- Sr₃CaSe₈ [P2, #3]: PET-OMat-S (machine-learned potential) volume of the conventional unit cell 350.9 Å³, number of formula units Z 1, volume per atom 29.25 Å³